Computed values

Q: What does PET-OMat-S (machine-learned potential) give for Pt2Al3 [P63/mmc, hexagonal]?
A: The volume of the conventional unit cell (Z = 2) is 173.9 Å³ and the volume per atom is 17.39 Å³.

Task: estimate the r²SCAN result for MnPt3B [Pm-3m, cubic].
Answer: conventional cell volume (5 atoms) 72.90 Å³

Q: What does r²SCAN give for CoAu3C6N6 [P-31m, trigonal] (remark: doubtful: two programs disagree under PBEsol)?
A: The cell volume (16 atoms) is 295.8 Å³.

Task: estimate the r²SCAN result for Pd5Ge2 [C2/c].
Answer: volume of the conventional unit cell (Z = 4) 430.1 Å³

Q: What does PBEsol give for Ta6W5Ru [Immm, orthorhombic]?
A: The cell volume is 392.4 Å³ and the number of formula units Z is 2.

Task: estimate the r2SCAN+D4 result for Heusler Ru2TiSn [Fm-3m].
Answer: unit cell volume 242.9 Å³ and number of atoms in the cell 16

Q: What does r²SCAN give for SrRh3Zn2 [P6/mmm, hexagonal]?
A: The volume of the conventional unit cell is 104.3 Å³ and the number of formula units Z is 1.

Q: What does PBEsol give for CoNi2Cu2 [R3m]?
A: The unit-cell volume (hexagonal axes, 15 atoms) is 160.7 Å³ and the volume per atom is 10.71 Å³.

Task: estimate the PBEsol result for Cd3InTa2Pd18 [I4mm, tetragonal].
Answer: unit cell volume (48 atoms) 736.4 Å³

Task: estimate the r²SCAN result for Cs2RbSiF7 [Cmmm, orthorhombic].
Answer: cell volume V (44 atoms) 802.1 Å³ and volume per atom 18.23 Å³

Q: What does PET-OMat-S+D3(BJ) (machine-learned potential) give for perovskite RbMnF3 [Pm-3m, cubic] (remark: not the ground state)?
A: The unit cell volume is 78.60 Å³ and the number of atoms in the cell is 5.

Q: What does revPBE give for Ga3N2As [I-4m2, tetragonal]?
A: The cell volume V (Z = 2) is 188.6 Å³ and the volume per atom is 15.72 Å³.

Task: estimate the PET-MAD-S 1.6 (machine-learned potential) result for Li2AgIn2 [R3m, rhombohedral].
Answer: cell volume (hexagonal axes) 283.6 Å³ and number of formula units Z 3

Q: What does HSE06 give for MgZnRb2F6 [Fm-3m, cubic]?
A: The unit cell volume is 556.8 Å³, the number of formula units Z is 4 and the volume per atom is 13.92 Å³.

Task: estimate the rev-vdW-DF2 result for WSSe [R3m, rhombohedral].
Answer: cell volume V (hexagonal axes) 173.3 Å³ and number of formula units Z 3

Task: estimate the r2SCANh result for Tl2O [R-3m, rhombohedral].
Answer: conventional cell volume (hexagonal axes, Z = 6) 423.9 Å³

Q: What does PBEsol give for NaHg2GaTe4 [I-42m, tetragonal]?
A: The unit-cell volume (Z = 2) is 545.3 Å³.

Task: estimate the r²SCAN result for Ti2VC2Si [P-6m2, hexagonal].
Answer: unit cell volume (12 atoms) 137.1 Å³

Task: estimate the Stillinger-Weber (force field) result for Cd2Zn4SeS5 [P1, triclinic].
Answer: unit cell volume 263.7 Å³, number of atoms in the cell 12 and volume per atom 21.98 Å³

Task: estimate the TM result for TaBiO5 [C2/c, monoclinic].
Answer: cell volume 466.1 Å³ and number of formula units Z 4

Task: estimate the PBEsol result for BaAl4Se7 [Pc, monoclinic].
Answer: volume of the unit cell (24 atoms) 620.9 Å³ and volume per atom 25.87 Å³

Q: What does EAM (force field) give for hcp Cu [P63/mmc]?
A: The volume of the conventional unit cell is 23.95 Å³ and the number of atoms in the cell is 2.

Task: estimate the rev-vdW-DF2 result for V3TeSe [Cmcm, orthorhombic] (remark: doubtful: it relaxed to a cell whose proportions differ from the given one's by over 8%).
Answer: volume of the conventional unit cell (Z = 4) 362.2 Å³ and volume per atom 18.11 Å³

Q: What does r²SCAN give for K3Cd2PuO6 [C2/m]?
A: The volume of the unit cell is 370.1 Å³ and the number of formula units Z is 2.